{"compound": "hexagonal AgCu6In", "space_group": "#187", "method": "TM", "remark": "doubtful: the k-mesh, or the interpolation on it, may be too coarse", "near-Fermi-level density of states (DOS, window half-width ≈ 0.4 eV) [states/eV per atom]": 0.263}